Formula & Symmetry & Method & Result \\
\hline
Lu3Se4 & R-3m & r²SCAN+rVV10 & volume of the unit cell (hexagonal axes, 21 atoms) 526.9 Å³ \\
ScVSi & P4/nmm & r²SCAN & unit cell volume 99.42 Å³; number of atoms in the cell 6; volume per atom 16.57 Å³ \\
magnesium zirconium trioxide & R3c & r²SCAN & conventional cell volume (hexagonal axes, Z = 6) 344.7 Å³ \\
Sr3Pd6Sn3AsP2 & Fmm2 & r²SCAN & volume of the unit cell 1265 Å³; number of atoms in the cell 60 \\
Cd2ZnSe2Te & I-4m2 & r²SCAN & cell volume V 341.3 Å³; number of formula units Z 2; volume per atom 28.44 Å³ \\
K3FeO5 & I4/mcm & r²SCAN+U & unit-cell volume (Z = 4) 606.6 Å³; volume per atom 16.85 Å³ \\
Ca3Rh & Pnma & SevenNet-l3i5 (machine-learned potential) & unit cell volume 483.8 Å³; number of formula units Z 4 \\
HfNiSi & R-3m & MACE-MPA-0 (machine-learned potential) & unit cell volume (hexagonal axes) 584.9 Å³; number of formula units Z 12 \\